[r²SCAN] tetragonal Cs1 La1 O7 P2 (P4/mmm): unit cell volume = 136.1 Å³, number of formula units Z = 1
[OFR2] rhombohedral Nb2 Ta3 (R-3m): unit cell volume (hexagonal axes) = 265.8 Å³, number of formula units Z = 3, volume per atom = 17.72 Å³
[PET-OMAD-S (machine-learned potential)] orthorhombic O8 Si1 Ti1 Zr2 (C222): unit cell volume = 287.8 Å³, number of formula units Z = 2, volume per atom = 11.99 Å³
[HSE] hexagonal Al3 Pt2 Sc1 (P6/mmm): unit cell volume = 99.31 Å³, number of formula units Z = 1, volume per atom = 16.55 Å³
[HSE] rhombohedral As2 Ba1 Th1 (R-3m): unit cell volume (hexagonal axes, Z = 3) = 380.9 Å³
[r²SCAN+rVV10] rhombohedral Al1 Au1 Sr2 (R3m): unit cell volume (hexagonal axes, Z = 3) = 421.2 Å³
[GGA-PBE] cubic Fe8 Ni3 Si5 (Pm-3m): unit cell volume = 170.4 Å³, number of atoms in the cell = 16, volume per atom = 10.65 Å³
[HSEsol] BaCdSiS4 (I222): unit cell volume (Z = 2) = 360.1 Å³, volume per atom = 25.72 Å³
[r²SCAN] O3-NiO2: unit cell volume (hexagonal axes, 9 atoms) = 92.34 Å³
[HISS] In3AlSb4 (R3m): unit cell volume (hexagonal axes) = 791.1 Å³, number of formula units Z = 3, volume per atom = 32.96 Å³
[GGA-PBEsol] orthorhombic Hf2 Nb1 O8 Zr1 (Amm2): unit cell volume (Z = 2) = 258.9 Å³
[SevenNet-0 (machine-learned potential)] orthorhombic Ge4 Sc1 V1 (F222): unit cell volume = 396.7 Å³, number of atoms in the cell = 24, volume per atom = 16.53 Å³